With DFT-HSE06, we obtain for CaMg15O16 (space group Pmma, orthorhombic) a ΔH_f of -2.78 eV/atom. With DFT-r2SCAN, we obtain for RbSr2RuO5 (space group Immm, orthorhombic) a m_h* along a of 4.2 m_0, a hole eff. mass (b direction) of 9.8 m_0 and a m*_h,∥c of 31 m_0.